r2SCAN with spin–orbit coupling predicts that monoclinic C12H14Cl2 in P2_1/c has a VB spin splitting of 0.00 meV, a linear-in-k valence-band spin-splitting parameter of 0.00 eV Å, a spin splitting of the conduction band of 0.00 meV and a spin-splitting coefficient α for conduction electrons of 0.00 eV Å.
r2SCAN with spin–orbit coupling predicts that monoclinic platinum tetrafluoride (PtF4) in P2/c has a VB spin splitting of 0.00 meV, a linear-in-k valence-band spin-splitting parameter of 0.00 eV Å, a spin splitting of the conduction band of 0.00 meV and a spin-splitting coefficient α for conduction electrons of 0.00 eV Å.
r2SCAN with spin–orbit coupling predicts that Cs2Pd3Po4 in Fmmm has a VB spin splitting of 0.00 meV, a linear-in-k valence-band spin-splitting parameter of 0.00 eV Å, a spin splitting of the conduction band of 0.00 meV and a spin-splitting coefficient α for conduction electrons of 0.00 eV Å.
r2SCAN with spin–orbit coupling predicts that triclinic C16H16Ag2F6N2O6S4 in P-1 has a VB spin splitting of 0.00 meV, a linear-in-k valence-band spin-splitting parameter of 0.00 eV Å, a spin splitting of the conduction band of 0.00 meV and a spin-splitting coefficient α for conduction electrons of 0.00 eV Å.
r2SCAN with spin–orbit coupling predicts that triclinic C34H26O4 in P-1 has a VB spin splitting of 0.00 meV, a linear-in-k valence-band spin-splitting parameter of 0.00 eV Å, a spin splitting of the conduction band of 0.00 meV and a spin-splitting coefficient α for conduction electrons of 0.00 eV Å.
r2SCAN with spin–orbit coupling gives rhombohedral CsK2In3F12 in R-3m a VB spin splitting of 0.00 meV, a linear-in-k valence-band spin-splitting parameter of 0.00 eV Å, a spin splitting of the conduction band of 0.00 meV and a spin-splitting coefficient α for conduction electrons of 0.00 eV Å.
r2SCAN with spin–orbit coupling gives Sr3P3N7 in P2/c a VB spin splitting of 0.00 meV, a linear-in-k valence-band spin-splitting parameter of 0.00 eV Å, a spin splitting of the conduction band of 0.00 meV and a spin-splitting coefficient α for conduction electrons of 0.00 eV Å.
r2SCAN with spin–orbit coupling predicts that NaMgRhF6 in P-31c has a VB spin splitting of 0.00 meV, a linear-in-k valence-band spin-splitting parameter of 0.00 eV Å, a spin splitting of the conduction band of 0.00 meV and a spin-splitting coefficient α for conduction electrons of 0.00 eV Å.
r2SCAN with spin–orbit coupling predicts that rhombohedral CdIn4As4Se in R3m has a VB spin splitting of 0.00 meV, a linear-in-k valence-band spin-splitting parameter of 0.10 eV Å, a spin splitting of the conduction band of 2 meV and a spin-splitting coefficient α for conduction electrons of 0.90 eV Å.
r2SCAN with spin–orbit coupling predicts that trigonal K3Y(AsO4)2 in P-3m1 has a VB spin splitting of 0.00 meV, a linear-in-k valence-band spin-splitting parameter of 0.00 eV Å, a spin splitting of the conduction band of 0.00 meV and a spin-splitting coefficient α for conduction electrons of 0.00 eV Å.
r2SCAN with spin–orbit coupling predicts that monoclinic lithium aluminum sulfate (LiAl(SO4)2) in C2/m has a VB spin splitting of 0.00 meV, a linear-in-k valence-band spin-splitting parameter of 0.00 eV Å, a spin splitting of the conduction band of 0.00 meV and a spin-splitting coefficient α for conduction electrons of 0.00 eV Å.
r2SCAN with spin–orbit coupling predicts that rhombohedral CaSn(SO4)3 in R3c has a VB spin splitting of 0.00 meV and a spin splitting of the conduction band of 0.00 meV.
r2SCAN with spin–orbit coupling gives rhombohedral ordered CaSn0.75Ge0.25N2 in R-3m a VB spin splitting of 0.00 meV, a linear-in-k valence-band spin-splitting parameter of 0.00 eV Å, a spin splitting of the conduction band of 0.00 meV and a spin-splitting coefficient α for conduction electrons of 0.00 eV Å.
r2SCAN with spin–orbit coupling gives orthorhombic La3CuO2S3 in Pnma a VB spin splitting of 0.00 meV, a linear-in-k valence-band spin-splitting parameter of 0.00 eV Å, a spin splitting of the conduction band of 0.00 meV and a spin-splitting coefficient α for conduction electrons of 0.00 eV Å.
r2SCAN with spin–orbit coupling gives trigonal CsYMgCl6 in P312 a VB spin splitting of 0.00 meV and a spin splitting of the conduction band of 29 meV.
r2SCAN with spin–orbit coupling gives YPoI in Pmmn a VB spin splitting of 0.00 meV, a linear-in-k valence-band spin-splitting parameter of 0.00 eV Å, a spin splitting of the conduction band of 0.00 meV and a spin-splitting coefficient α for conduction electrons of 0.00 eV Å.